Simulation summary

We ran r2SCAN meta-GGA on the Mössbauer signal from 57Fe nuclei in FeNi3P2 [Ibam, #72] and found that its iron isomer shift referenced to α-Fe foil is 0.13 mm/s, its quadrupole splitting ΔE_Q of Fe is -0.22 mm/s, its electric field gradient V_zz at Fe is -1.32 ×10²¹ V/m² and its Fe-site field-gradient asymmetry parameter is 0.26.